Computed values

Q: What does r2SCAN with HSE06 band edges give for Sn(Ta) in B-tantalum(V) oxide (remark: further charges may be stable)?
A: The ZPL (e⁻ capture at q = 0) is 3.76 eV, the mean energy of the phonons coupled to electron capture by a center of charge 0 is 53 meV and the free-to-bound emission peak (radiative electron capture, initial q = 0) is 2.48 eV.

Q: What does r2SCAN+rVV10 give for CuInSe₂(101) (I4̄2d) with a RbDyO₂(101̄4) (R3̄m) overlayer?
A: The work of interfacial separation is 0.534 J m⁻², the smallest cross-interface atomic separation is 1.80 Å and the interface dipole is -1.88 eV.

Q: What does r2SCAN+rVV10 give for C₂₃H₁₅NO (P1̄)?
A: The C–H nearest-neighbor distance is 1.08 Å, the C–O nearest-neighbor distance is 1.24 Å, the C–N nearest-neighbor distance is 1.31 Å and the closest C–C contact distance is 1.33 Å.

Task: estimate the r2SCAN result for AgScSnS4 (Imma).
Answer: stiffness matrix element C11 105 GPa, stiffness matrix element C12 40.9 GPa, stiffness matrix element C13 59.5 GPa, stiffness matrix element C22 118 GPa, stiffness matrix element C23 63.7 GPa and stiffness matrix element C33 91.8 GPa

Q: What does r2SCAN give for NbB2 on CdSe(000-1)?
A: The interfacial energy is 0.37 J m⁻².

Q: What does r2SCAN give for Y₃Ni₆Si₂ (Im3̄m)?
A: The imaginary part of the interband dielectric function at 0.5 eV is 92, the imaginary part of the interband dielectric function at 0.75 eV is 58, the imaginary part of the interband dielectric function at 1 eV is 25, the imaginary part of the interband dielectric function at 1.25 eV is 21, the imaginary part of the interband dielectric function at 1.5 eV is 40 and the imaginary part of the interband dielectric function at 2 eV is 25.

Q: What does DD-RSH-CAM give for Mo(V) in V₂Te₂O₉ (P2₁/c) (4e (-0.0, 0.25, 0.04)) (remark: further charges may be stable)?
A: The ε(0/+1) − E_v is 1.82 eV and the E_c − ε(0/+1) is 2.47 eV.

Q: What does r2SCAN give for the (001) Cs₂KRh(CN)₆ surface (P2₁/c) (N termination above half a plane of Cs and C, from the bulk band edges)?
A: The surface ionization energy is 6.86 eV.

Task: estimate the r2SCAN+rVV10 shifted to the HSE06 gap result for LiAgHgBr₄ (Imma).
Answer: RI at 589 nm (along a) 2.27, refractive index for 589 nm light polarised parallel to the b-axis 2.38 and refractive index at 589 nm for light polarized along c 2.34

Task: estimate the r2SCAN result for the (001) AgAuSe surface (C2/m).
Answer: WF 5.09 eV

Task: estimate the r2SCAN result for Ba₂Sc₂Se₅ (C2/m).
Answer: volumetric mass density 4.87 g/cc, ΔE vs. competing phases 78 meV atom⁻¹ and E_coh per atom 4.86 eV/atom

Q: What does r2SCAN give for a random mixed crystal of Co₂Mn₀.₅Ta₀.₅Al (Fm3̄m)?
A: The alloy formation energy relative to the end members is -13.4 meV atom⁻¹, the regular-solution interaction parameter is -0.214 eV per shared site, the net spin magnetization is 0.75 μB per atom, the volumetric mass density is 8.92 g/cc and the excess volume over the linear Vegard interpolation between end members is 0.7 %.

Q: What does r2SCAN+SOC give for hole carriers in walstromite (BaCa₂Si₃O₉)?
A: The maximum power factor per unit relaxation time (PF/τ) at 300 K is 12 ×10¹⁰ W/(m K² s), the maximum power factor per unit relaxation time (PF/τ) at 600 K is 9.2 ×10¹⁰ W/(m K² s) and the maximum power factor per unit relaxation time (PF/τ) at 900 K is 7.0 ×10¹⁰ W/(m K² s).

Q: What does r2SCAN give for Ag₃TeSe (R32)?
A: The Fermi-level DOS projected onto Ag 4d orbitals (per eV per Ag atom) is 0.061, the Fermi-level DOS projected onto Te 5s orbitals (per eV per Te atom) is 0.008, the Fermi-level DOS projected onto Te 5p orbitals (per eV per Te atom) is 0.37 and the Fermi-level DOS projected onto Se 4p orbitals (per eV per Se atom) is 0.30.

Q: What does r2SCAN give for InNb6Te3Se5 (P-6)?
A: The shear modulus G is 48 GPa and the elastic modulus (E) is 119 GPa.

Q: What does HSE06 give for CdUMoO₆ (P4₂nm)?
A: The calculated VBM–CBM gap is 1.56 eV.

Q: What does r2SCAN+rVV10 give for Ca₅Bi₃H (P6₃/mcm)?
A: The formation energy relative to the convex hull is 0.0 meV atom⁻¹, the E_coh per atom is 3.36 eV/atom, the volumetric mass density is 5.54 g/cc and the E_form (SOC) is -1.001 eV/atom.

Q: What does r2SCAN give for tin-119 Mössbauer spectra of La₄CoSn₂ (P2₁/m)?
A: The average Mössbauer isomer shift (IS) referenced to CaSnO₃ or SnO₂ is 1.88 mm/s.

Task: estimate the r2SCAN+rVV10 with HSE06 band edges result for Pnma K2SO4(010) on Fm-3m PbF2(110).
Answer: band offset VBM(K₂SO₄) − VBM(PbF₂) -0.0802 eV and band offset CBM(K₂SO₄) − CBM(PbF₂) 2.07 eV

Task: estimate the r2SCAN result for the (001) surface of Sr2LaTa3O11 (Immm) (ending in Sr over 2 O).
Answer: specific surface energy 0.58 J m⁻²

Q: What does r2SCAN+rVV10 give for BaTe₃ (barium tritelluride) (Pmm2)?
A: The DOS at the Fermi level (SOC included) is 0.17 per eV per atom.

Q: What does r2SCAN give for Ni₃AsP (P2₁/c)?
A: The Ni–P nearest-neighbor distance is 2.16 Å and the Ni–As nearest-neighbor distance is 2.36 Å.

Q: What does vdW-DF-cx give for TaMnTe₄ (P2/m) (remark: doubtful: it includes the strain energy of another functional's geometry)?
A: The enthalpy of formation is -0.16 eV/atom.

Task: estimate the HSE06 result for Al on Ge's site next to As on Ge's site in diamond-cubic Ge (Fd-3m).
Answer: association energy for Al(Ge)[-1] + As(Ge)[+1] ⇌ (Al(Ge)-As(Ge))[0] (energy released on pairing) 0.60 eV

Q: What does r2SCAN+SOC give for MgCdZn2Te4 (I-42m)?
A: The ratio of a-axis electrical conductivity to relaxation time at 900 K without doping is 0.00021 ×10¹⁸ per Ω m s and the undoped electrical conductivity over relaxation time along the c axis at 900 K is 0.00019 ×10¹⁸ per Ω m s.

Task: estimate the HSE06 result for TlZn₃GaO₆ (R3m).
Answer: calculated smallest direct band-gap energy E_g,dir 2.03 eV, calculated energy gap including spin-orbit interaction 2.00 eV and calculated minimum vertical band gap in the presence of SOC 2.00 eV

Task: estimate the r2SCAN result for Na₂MgGeSe₄ (I4̄2m).
Answer: electric field gradient V_zz at Na -0.46 ×10²¹ V/m², asymmetry parameter of the electric field gradient at Na 0.99, abs(C_Q) for Na 1.15 MHz, max. NQR freq. (Na) 0.660 MHz, electric field gradient V_zz at Mg -0.98 ×10²¹ V/m² and asymmetry parameter of the electric field gradient at Mg 0.00

Task: estimate the MACE-MPA-0 (machine-learned potential) result for KRhO₂ (P3̄m1).
Answer: bulk elastic modulus 100 GPa

Task: estimate the r2SCAN+rVV10 result for ThGeI₆ (P3̄1m).
Answer: valence-band separation E_v1 − E_v2 0.61 eV

Task: estimate the r2SCAN+U result for Rb₃Mn₂Cl₂F₅ (I4/mmm).
Answer: electric field gradient V_zz at Mn -1.67 ×10²¹ V/m², asymmetry parameter of the electric field gradient at Mn 0.00, abs(C_Q) for Mn 13.3 MHz, max. NQR freq. (Mn) 3.99 MHz, electric field gradient V_zz at Cl 6.09 ×10²¹ V/m² and asymmetry parameter of the electric field gradient at Cl 0.00

Q: What does r2SCAN give for CuGaW2O8 (C2/c)?
A: The electric field gradient V_zz at Cu is -0.83 ×10²¹ V/m², the asymmetry parameter of the electric field gradient at Cu is 0.34, the abs(C_Q) for Cu is 4.43 MHz, the max. NQR freq. (Cu) is 2.26 MHz, the electric field gradient V_zz at Ga is 2.35 ×10²¹ V/m² and the asymmetry parameter of the electric field gradient at Ga is 0.28.

Q: What does r2SCAN+rVV10 give for IrSF (P3m1)?
A: The enthalpy of formation is -0.98 eV/atom.